| Crystal | Space group | Method | log10 of the Kondo temperature T_K in K | Probability of the Ce 4f⁰ configuration (Kondo model) [%] | E_F − ε_4f of Ce without hybridization [eV] | Energy-averaged 4f-shell hybridization (−3 eV ≤ E − E_F ≤ 0) [meV] |
|---|---|---|---|---|---|---|
| Ce2NiRh3 | R-3m | GGA-PBEsol | 3.7 | 39 | 1.2 | 225 |